BaFeP in P4/nmm, tetragonal by r²SCAN+rVV10 → largest spin moment within a sphere 2.46 μB
RbAgCo2Cl6 in C2/c, monoclinic by r²SCAN+U+rVV10 → largest spin moment within a sphere 2.56 μB, best other order less best altermagnet -0.2 meV per magnetic atom
gillardite (Cu3Ni(OH)6Cl2) by r²SCAN+U → largest spin moment within a sphere 1.71 μB
TaVCoPt in Pmmm, orthorhombic by DFT (r2SCAN) → largest spin moment within a sphere 1.21 μB
Sc3MoO6 in R-3, rhombohedral by r²SCAN+U → largest spin moment within a sphere 1.74 μB
MnAl2 in C2/c, monoclinic by DFT (r2SCAN) → largest spin moment within a sphere 2.85 μB
AcRhF7 in P21, monoclinic by DFT (r2SCAN) → largest spin moment within a sphere 0.57 μB, best other order less best altermagnet -3.6 meV per magnetic atom
CrPt9In2 in P4/mmm by DFT (r2SCAN) → largest spin moment within a sphere 2.97 μB
AgZnFeF6 in P-31c, trigonal by r²SCAN+U → largest spin moment within a sphere 4.08 μB
Cu2WO5 in C2/m, monoclinic by DFT (r2SCAN) → largest spin moment within a sphere 0.64 μB, best other order less best altermagnet -5.9 meV per magnetic atom
CsGd2Ag3Te5 in Cmcm, orthorhombic by r²SCAN+rVV10 → largest spin moment within a sphere 7.02 μB, best other order less best altermagnet -1.5 meV per magnetic atom
RbGdSiS4 in Pnma, orthorhombic by r²SCAN+rVV10 → largest spin moment within a sphere 6.98 μB, best other order less best altermagnet -0.5 meV per magnetic atom